Computed values

Compound & Symmetry & Case & Method & Remark & Result \\
\hline
orthorhombic Al$_2$In$_2$NP$_3$ & No. 25 & - & PBEsol & - & lowest optical-branch frequency at the BZ center (negative for an imaginary mode) 66.33 cm-1 \\
double perovskite WCa$_3$O$_6$ & - & -1.2% isotropic strain within the (100) plane & HSE06 & - & lowest optical-branch frequency at the BZ center (negative for an imaginary mode) 77.25 cm-1 \\
tetragonal AlCuSe$_2$ & No. 84 & +1.5% isotropic strain within the (001) plane & PBEsol & doubtful: two programs disagree under PBEsol & lowest optical-branch frequency at the BZ center (negative for an imaginary mode) 39.35 cm-1 \\
tetragonal BiMgSrH & No. 129 & - & HSE06 & - & lowest optical-branch frequency at the BZ center (negative for an imaginary mode) 65.97 cm-1 \\
hexagonal LuLaO$_3$ & No. 187 & - & PET-OMat-S+D3(BJ) (machine-learned potential) & - & lowest optical-branch frequency at the BZ center (negative for an imaginary mode) 74.51 cm-1; mean phonon thermal conductivity κ$_{ph}$ at a temperature of 300 K 9.379 W/(m·K); κ$_L$ perpendicular to c at 300 K 7.774 W/(m·K); phonon thermal conductivity along the c-axis at 300 K 12.59 W/(m·K); isotopically pure lattice thermal conductivity κ$_{pure}$ at 300 K, averaged over x, y and z 9.383 W/(m·K) \\
CdO & Fm-3m & +1.6% biaxial strain in the (001) plane, other dimensions held & HISS & - & lowest optical-branch frequency at the BZ center (negative for an imaginary mode) 213.7 cm-1 \\
Cs2AgBiCl6 double perovskite & Fm-3m & -1.6% biaxial strain in the (001) plane & r2SCAN+D3(BJ)-ATM & - & lowest optical-branch frequency at the BZ center (negative for an imaginary mode) -28.63 cm-1; one-third of the trace of the high-frequency dielectric tensor 3.893; long-wavelength index of refraction (isotropic average) 1.973; refractive index difference n$_e$ − n$_o$ -0.036 \\
dolomite-type MgSrC$_2$O$_6$ & - & - & SevenNet-l3i5 (machine-learned potential) & - & lowest optical-branch frequency at the BZ center (negative for an imaginary mode) 95.80 cm-1 \\